DFT results

At the PBE level, LiMnC2O6 in R32 (remark: another spin order may be lower) shows a magnetic moment of 4.0 μB per formula unit.

At the vdW-DF-cx level, the cobalt copper indium antimonide Co3CuInSb in P3m1 (remark: another spin order may be lower) shows a magnetic moment of 1.10 μB per formula unit.